Computed values

| formula | space group | theory | result |
|---|---|---|---|
| Hf₂Zn₃Ga₃ | #47 | r2SCAN | interband ε2 (0.5 eV) 8.9; interband ε2 (0.75 eV) 8.3; interband ε2 (1 eV) 9.3; interband ε2 (1.25 eV) 11; interband ε2 (1.5 eV) 15; interband ε2 (2 eV) 25 |
| LaPd₂As₂ | #129 | r2SCAN | interband ε2 (0.5 eV) 69; interband ε2 (0.75 eV) 45; interband ε2 (1 eV) 35; interband ε2 (1.25 eV) 18; interband ε2 (1.5 eV) 14; interband ε2 (2 eV) 12 |
| SrCaMgGa | #216 | r2SCAN | interband ε2 (3 eV) 4.9; interband ε2 (5 eV) 2.8 |
| Zr₃S | #82 | r2SCAN | interband ε2 (3 eV) 15; interband ε2 (5 eV) 7.7 |
| Hf₃RhN | #63 | r2SCAN | interband ε2 (0.5 eV) 51; interband ε2 (0.75 eV) 37; interband ε2 (1 eV) 30; interband ε2 (1.25 eV) 27; interband ε2 (1.5 eV) 27; interband ε2 (2 eV) 18 |
| Nb₅Ni | #65 | r2SCAN | interband ε2 (0.5 eV) 128; interband ε2 (0.75 eV) 97; interband ε2 (1 eV) 80; interband ε2 (1.25 eV) 68; interband ε2 (1.5 eV) 57; interband ε2 (2 eV) 32 |
| Ca₂TaPt₄Ge₃ | #115 | r2SCAN | interband ε2 (3 eV) 11; interband ε2 (5 eV) 8.4 |
| TiTa₃Ga₂C₂ | #156 | r2SCAN | interband ε2 (3 eV) 18; interband ε2 (5 eV) 12 |
| LaMg₂InGa | #107 | r2SCAN | interband ε2 (3 eV) 11; interband ε2 (5 eV) 5.9 |
| Ca3Cu4Ge4 | Immm | r2SCAN | interband ε2 (3 eV) 14; interband ε2 (5 eV) 6.5 |
| Sc₈NSe₃S₃ | #166 | r2SCAN | interband ε2 (3 eV) 5.4; interband ε2 (5 eV) 5.8 |
| HfZr₂Ir₂In₃ | #38 | r2SCAN | interband ε2 (3 eV) 15; interband ε2 (5 eV) 12 |
| Sc₄Au₅In | #123 | r2SCAN | interband ε2 (0.5 eV) 74; interband ε2 (0.75 eV) 40; interband ε2 (1 eV) 33; interband ε2 (1.25 eV) 24; interband ε2 (1.5 eV) 18; interband ε2 (2 eV) 12 |
| La5Sn3Br | P63/mcm | r2SCAN | interband ε2 (3 eV) 10; interband ε2 (5 eV) 8.4 |
| YNiCuGa₂ | #119 | r2SCAN | interband ε2 (3 eV) 7.2; interband ε2 (5 eV) 10 |
| dizirconium silicide | #139 | r2SCAN | interband ε2 (0.5 eV) 55; interband ε2 (0.75 eV) 43; interband ε2 (1 eV) 30; interband ε2 (1.25 eV) 24; interband ε2 (1.5 eV) 27; interband ε2 (2 eV) 23 |